DFT results

According to r2SCAN+rVV10, SnCl$_{4}$·3H$_{2}$O [#14] has an E above hull of 0.0 meV/atom, a cohesive energy per atom of 3.40 eV atom⁻¹, a ρ$_{calc}$ of 2.60 g/cm³ and a DFT+SOC formation energy of -1.161 eV atom⁻¹.